DFT results

compound	space group	method	result
Al$_{6}$Ga$_{2}$Ir	P$\bar{6}$2m	r2SCAN	imaginary part of the dielectric constant due to interband transitions at 3 eV 27; imaginary part of the dielectric constant due to interband transitions at 5 eV 5.2
PdRu$_{2}$Lu$_{3}$	P4/mmm	r2SCAN	imaginary part of the dielectric constant due to interband transitions at 0.5 eV 67; imaginary part of the dielectric constant due to interband transitions at 0.75 eV 31; imaginary part of the dielectric constant due to interband transitions at 1 eV 29; imaginary part of the dielectric constant due to interband transitions at 1.25 eV 25; imaginary part of the dielectric constant due to interband transitions at 1.5 eV 20; imaginary part of the dielectric constant due to interband transitions at 2 eV 12
RhGeSe$_{4}$	C2/m	r2SCAN+rVV10	imaginary part of the dielectric constant due to interband transitions at 0.5 eV 31; imaginary part of the dielectric constant due to interband transitions at 0.75 eV 17; imaginary part of the dielectric constant due to interband transitions at 1 eV 11; imaginary part of the dielectric constant due to interband transitions at 1.25 eV 12; imaginary part of the dielectric constant due to interband transitions at 1.5 eV 13; imaginary part of the dielectric constant due to interband transitions at 2 eV 18
Ag$_{2}$Sr$_{2}$Ge	C2/c	r2SCAN	imaginary part of the dielectric constant due to interband transitions at 0.5 eV 26; imaginary part of the dielectric constant due to interband transitions at 0.75 eV 35; imaginary part of the dielectric constant due to interband transitions at 1 eV 38; imaginary part of the dielectric constant due to interband transitions at 1.25 eV 35; imaginary part of the dielectric constant due to interband transitions at 1.5 eV 27; imaginary part of the dielectric constant due to interband transitions at 2 eV 17